compound	symmetry	functional	result
Cu2NaRbF6	Pmmm	r²SCAN+U	occupation n_4p per Rb atom 6.0; mean energy of the filled rubidium 4p states measured from the valence band edge -8.81 eV; occupation n_3d per Cu atom 9.1; mean energy of the filled copper 3d states measured from the valence band edge -3.78 eV; occupation n_2p per F atom 5.8; mean energy of the filled fluorine 2p states measured from the valence band edge -3.53 eV
Pt3ScCa2Si4	P-4m2	r²SCAN	occupation n_3d per Sc atom 1.9; occupied Sc 3d band centre relative to E_F -1.97 eV; occupation n_5d per Pt atom 9.0; occupied Pt 5d band centre relative to E_F -4.17 eV; occupation n_3p per Si atom 3.2; occupied Si 3p band centre relative to E_F -3.23 eV
ZnPO3F	P-1	r²SCAN	occupation n_2p per F atom 5.5; mean energy of the filled fluorine 2p states measured from the valence band edge -4.95 eV
InPtTh	P-62m	r²SCAN	occupation n_6d per Th atom 2.7; occupied Th 6d band centre relative to E_F -2.82 eV; occupation n_5f per Th atom 0.5; occupied Th 5f band centre relative to E_F -2.03 eV; occupation n_5d per Pt atom 8.8; occupied Pt 5d band centre relative to E_F -3.84 eV
AcY2Rb3Te6	C2/m	r²SCAN+rVV10	occupation n_5s per Te atom 1.7; mean energy of the filled tellurium 5s states measured from the valence band edge -9.78 eV; occupation n_5p per Te atom 4.8; mean energy of the filled tellurium 5p states measured from the valence band edge -1.42 eV
BaGeN2	I-42d	r²SCAN	occupation n_5p per Ba atom 5.9; mean energy of the filled barium 5p states measured from the valence band edge -12.22 eV; occupation n_4s per Ge atom 1.0; mean energy of the filled germanium 4s states measured from the valence band edge -10.68 eV; occupation n_4p per Ge atom 1.3; mean energy of the filled germanium 4p states measured from the valence band edge -4.00 eV
C8H8O	P2_1/c	r²SCAN+rVV10	occupation n_2p per C atom 2.8; mean energy of the filled carbon 2p states measured from the valence band edge -4.16 eV; occupation n_1s per H atom 0.7; mean energy of the filled hydrogen 1s states measured from the valence band edge -4.85 eV; occupation n_2p per O atom 4.6; mean energy of the filled oxygen 2p states measured from the valence band edge -2.84 eV
RuMnY	Imma	r²SCAN	occupation n_4d per Y atom 2.2; occupied Y 4d band centre relative to E_F -1.99 eV; occupation n_3d per Mn atom 5.5; occupied Mn 3d band centre relative to E_F -2.99 eV; occupation n_4d per Ru atom 7.5; occupied Ru 4d band centre relative to E_F -2.07 eV
Ga4Zn2Sc3	C2/m	r²SCAN	occupation n_3d per Sc atom 2.0; occupied Sc 3d band centre relative to E_F -1.78 eV; occupation n_3d per Zn atom 9.9; occupied Zn 3d band centre relative to E_F -7.68 eV; occupation n_4s per Ga atom 1.2; occupied Ga 4s band centre relative to E_F -7.08 eV
PbLiKO3	P2_1/m	r²SCAN	occupation n_3p per K atom 6.0; mean energy of the filled potassium 3p states measured from the valence band edge -11.77 eV; occupation n_6s per Pb atom 1.0; mean energy of the filled lead 6s states measured from the valence band edge -6.51 eV; occupation n_6p per Pb atom 0.9; mean energy of the filled lead 6p states measured from the valence band edge -2.80 eV
PdK2S8O26	P-1	r²SCAN	occupation n_2p per O atom 4.7; mean energy of the filled oxygen 2p states measured from the valence band edge -4.01 eV
Sn3AuSr2	Fmmm	r²SCAN	occupation n_5d per Au atom 9.7; occupied Au 5d band centre relative to E_F -4.97 eV; occupation n_5s per Sn atom 1.5; occupied Sn 5s band centre relative to E_F -7.82 eV; occupation n_5p per Sn atom 3.4; occupied Sn 5p band centre relative to E_F -2.62 eV
AlZnSr	Cmce	r²SCAN	occupation n_3d per Zn atom 10; occupied Zn 3d band centre relative to E_F -7.23 eV; occupation n_3p per Al atom 3.1; occupied Al 3p band centre relative to E_F -1.65 eV
SnIn2Te4	P-42m	r²SCAN+rVV10	occupation n_5s per In atom 1.1; mean energy of the filled indium 5s states measured from the valence band edge -6.78 eV; occupation n_5p per In atom 1.7; occupation n_5s per Sn atom 1.9; mean energy of the filled tin 5s states measured from the valence band edge -6.32 eV; occupation n_5p per Sn atom 1.9
C28H46Mn	P-1	r²SCAN+rVV10	occupation n_3d per Mn atom 5.7; mean energy of the filled manganese 3d states measured from the valence band edge -1.20 eV; occupation n_2p per C atom 3.2; mean energy of the filled carbon 2p states measured from the valence band edge -6.59 eV; occupation n_1s per H atom 0.6; mean energy of the filled hydrogen 1s states measured from the valence band edge -6.36 eV
InPd3Ti2	P-3m1	r²SCAN	occupation n_5p per In atom 2.6; occupied In 5p band centre relative to E_F -3.09 eV
BaLaCl4	C2/c	r²SCAN+rVV10	occupation n_3p per Cl atom 5.6; occupied Cl 3p band centre relative to E_F -6.65 eV
ZnSr2Ba8	Immm	r²SCAN	occupation n_5p per Ba atom 6.0; occupied Ba 5p band centre relative to E_F -14.76 eV; occupation n_3d per Zn atom 10; occupied Zn 3d band centre relative to E_F -7.31 eV
VIn2Te4	P-3m1	r²SCAN+rVV10	occupation n_5s per In atom 1.1; mean energy of the filled indium 5s states measured from the valence band edge -6.58 eV; occupation n_5p per In atom 1.7; occupation n_3d per V atom 3.8; mean energy of the filled vanadium 3d states measured from the valence band edge -0.78 eV; occupation n_5s per Te atom 1.7
La2MgMoO6	P-1	r²SCAN+U	occupation n_2p per O atom 4.9; mean energy of the filled oxygen 2p states measured from the valence band edge -3.45 eV
Ru2EuGeAs	I4mm	r²SCAN	occupation n_5d per Eu atom 1.7; occupation n_4f per Eu atom 6.8; occupied Eu 4f band centre relative to E_F -0.39 eV; occupation n_4d per Ru atom 7.4; occupied Ru 4d band centre relative to E_F -2.33 eV; occupation n_4s per Ge atom 1.3
AlFe8TaZr2	R3m	r²SCAN	occupation n_4d per Zr atom 3.3; occupied Zr 4d band centre relative to E_F -2.46 eV; occupation n_5d per Ta atom 4.0; occupied Ta 5d band centre relative to E_F -2.52 eV; occupation n_3d per Fe atom 6.8; occupied Fe 3d band centre relative to E_F -2.49 eV
hcp Ni	P63/mmc	r²SCAN	occupation n_3d per Ni atom 8.8; occupied Ni 3d band centre relative to E_F -2.31 eV
FeIrO4	P2/c	r²SCAN+U	occupation n_3d per Fe atom 5.6; occupied Fe 3d band centre relative to E_F -6.60 eV; occupation n_5d per Ir atom 6.4; occupied Ir 5d band centre relative to E_F -4.35 eV; occupation n_2p per O atom 4.9; occupied O 2p band centre relative to E_F -4.44 eV
In3RhCa3Ge2	P-62m	r²SCAN	occupation n_4d per Rh atom 8.6; occupied Rh 4d band centre relative to E_F -1.78 eV; occupation n_5s per In atom 1.2; occupied In 5s band centre relative to E_F -5.68 eV; occupation n_5p per In atom 2.3; occupied In 5p band centre relative to E_F -2.81 eV
Nb11Hf	Cmmm	r²SCAN	occupation n_5d per Hf atom 2.9; occupied Hf 5d band centre relative to E_F -1.63 eV; occupation n_4d per Nb atom 4.2; occupied Nb 4d band centre relative to E_F -1.65 eV
AgLa2O2	I4/mmm	r²SCAN	occupation n_2p per O atom 4.7; occupied O 2p band centre relative to E_F -5.02 eV
NiCu2SbS4	I-42m	r²SCAN	occupation n_5p per Sb atom 2.5; occupation n_3p per S atom 4.7; occupied S 3p band centre relative to E_F -4.48 eV
HfGa4Al	P21/m	r²SCAN	occupation n_3p per Al atom 1.9; occupied Al 3p band centre relative to E_F -4.26 eV
CoAcSrO4	Ama2	r²SCAN+U	occupation n_3d per Co atom 7.0; occupied Co 3d band centre relative to E_F -3.70 eV; occupation n_6d per Ac atom 1.1; occupied Ac 6d band centre relative to E_F -3.23 eV; occupation n_5f per Ac atom 0.4; occupied Ac 5f band centre relative to E_F -2.79 eV
MoTi2Hf	P4/mmm	r²SCAN	occupation n_5d per Hf atom 3.1; occupied Hf 5d band centre relative to E_F -1.42 eV; occupation n_3d per Ti atom 2.9; occupied Ti 3d band centre relative to E_F -1.39 eV; occupation n_4d per Mo atom 5.5; occupied Mo 4d band centre relative to E_F -1.82 eV
NiN2S2	C2/m	r²SCAN+rVV10	occupation n_3d per Ni atom 8.4; mean energy of the filled nickel 3d states measured from the valence band edge -3.03 eV; occupation n_2p per N atom 3.0; mean energy of the filled nitrogen 2p states measured from the valence band edge -6.46 eV; occupation n_3p per S atom 4.3; mean energy of the filled sulfur 3p states measured from the valence band edge -3.28 eV